DFT results

Calculations on rhombohedral CuGeAsSe (space group R3m) with DFT (r2SCAN) yield a unit cell volume (hexagonal axes, Z = 3) of 260.9 Å³.
With DFT (r2SCAN), we obtain for hexagonal Na$_{3}$Nb$_{4}$O$_{8}$ (space group P-6m2) a volume of the conventional unit cell (45 atoms) of 532.8 Å³.
With PET-MAD-S 1.6+D3(BJ) (machine-learned potential), we obtain for wurtzite gallium nitride a unit cell volume of 45.07 Å³ and a number of atoms in the cell of 4.
With PET-OMat-S (machine-learned potential), we obtain for NiFe (space group P-6m2) a unit cell volume of 20.76 Å³ and a number of atoms in the cell of 2.
With SevenNet-l3i5 (machine-learned potential), we obtain for monoclinic Ga$_{4}$AlN$_{2}$As$_{3}$ (space group Cm) a cell volume (Z = 2) of 369.1 Å³.
With r2SCAN+rVV10, we obtain for BaMgP2 (space group Pnma) a volume of the unit cell of 414.1 Å³ and a number of atoms in the cell of 16.
Calculations on monoclinic Ba$_{2}$LaNbO$_{6}$ (space group C2/m) with SevenNet-0 (machine-learned potential) yield a cell volume V (Z = 2) of 333.7 Å³ and a volume per atom of 16.68 Å³.
Calculations on trigonal Cs$_{3}$PbMn$_{2}$Br$_{9}$ (space group P-3m1) with r2SCAN+U+rVV10 yield a unit cell volume (Z = 1) of 508.4 Å³ and a volume per atom of 33.89 Å³.
Calculations on hexagonal Sr$_{3}$AlN$_{3}$ (space group P6$_{3}$/m) with r2SCAN+rVV10 yield a unit cell volume of 265.4 Å³ and a number of atoms in the cell of 14.
Calculations on cubic MgZrZn$_{2}$ (space group Fm-3m) with r2SCAN+D3(BJ) yield a unit cell volume of 273.3 Å³ and a number of atoms in the cell of 16.
Calculations on MgAg2 (space group Fd-3m) with DFT-PBEsol yield a unit cell volume (24 atoms) of 450.7 Å³.
With DFT (LDA), we obtain for monoclinic Ga$_{3}$Te$_{2}$Se (space group C2/m) a cell volume of 664.1 Å³ and a number of atoms in the cell of 24.